Formula  Symmetry  System  Method  Relative contribution of four-phonon processes to the scattering of heat-carrying modes at 300 K, from the Boltzmann transport equation with HSE06 [%]  HSE06 BTE mean free path Λ50 at 50% thermal conductivity accumulation at 300 K [nm]
tetragonal Sc₂GeSe  I4₁/amd, No. 141  temperature: 300, grain: 20  HSE  9.6  31.4